Computed values

hafnium triselenide [P2₁/m] | r2SCAN+D4 | conventional cell volume (Z = 2) 191.4 Å³
CoCu₃Ni [Cm] | DFT-PBEsol | unit-cell volume (30 atoms) 328.3 Å³
RhTc₃ [Pmm2] | DFT-r2SCAN | unit cell volume (Z = 1) 56.00 Å³
Ge₂IrSr [R3̄m] | HSE12s | volume of the conventional unit cell (hexagonal axes) 253.5 Å³ | number of formula units Z 3 | volume per atom 21.12 Å³
titanium orthosilicate [P2/c] | DFT-PBEsol | volume of the conventional unit cell (Z = 2) 119.0 Å³ | volume per atom 9.918 Å³
Al₂Ga₂Mg [I4/mmm] | MACE-MPA-0 (machine-learned potential) | unit-cell volume (Z = 2) 189.4 Å³ | volume per atom 18.94 Å³
CNV₂W₄ [P3̄m1] | MACE-MPA-0 (machine-learned potential) | unit cell volume (Z = 1) 106.3 Å³ | volume per atom 13.29 Å³
CGe₂Si [R3m] | DFT (LDA) | unit cell volume (hexagonal axes) 190.4 Å³ | number of atoms in the cell 12
CNNb₂ [R3̄m] | SevenNet-l3i5 (machine-learned potential) | volume of the unit cell (hexagonal axes) 539.0 Å³ | number of formula units Z 12
cubic BTO [Pm3̄m] | SevenNet-0 (machine-learned potential) | cell volume (Z = 1) 65.71 Å³
S₂Se₂TaW [P6̄m2] | optB88-vdW | cell volume 123.5 Å³ | number of formula units Z 1
CoGeTi [P6̄2m] | DFT-PBE | unit-cell volume (9 atoms) 124.2 Å³